Computed values

beryllium arsenide (Be3As2) (I-42d), temperature: 300, bands: hse06, carriers: electrons, doping: 19
functional: phonons at Γ and the response to a field (r2SCAN+rVV10)
static dielectric constant εs (AMSET input): 16.3
effective polar phonon energy: 53 meV

zinc aluminum sulfide (Zn2Al2S5) (C2), temperature: 300, bands: hse06, carriers: electrons, doping: 19
functional: phonons at Γ and the response to a field (r2SCAN)
static dielectric constant εs (AMSET input): 7.8
effective polar phonon energy: 41 meV

P4Se3 (R3m), temperature: 600, bands: hse06, carriers: holes, doping: 21
functional: phonons at Γ and the response to a field (r2SCAN+rVV10)
static dielectric constant εs (AMSET input): 5.7
effective polar phonon energy: 26 meV